Crystal & Space group & Method & Result \\
\hline
Ru(SeO3)2 & P-1 & r2SCAN & volume of the unit cell (Z = 1) 130.0 Å³; volume per atom 14.44 Å³ \\
dhcp Al & P63/mmc & r2SCAN & unit cell volume (4 atoms) 63.63 Å³; volume per atom 15.91 Å³ \\
AuGa3As2Se2 & P-4m2 & PBEsol & unit cell volume 188.0 Å³; number of atoms in the cell 8 \\
CuInO2 (copper indium oxide) & P4mm & SevenNet-l3i5 (machine-learned potential) & cell volume V (Z = 1) 55.42 Å³; volume per atom 13.86 Å³ \\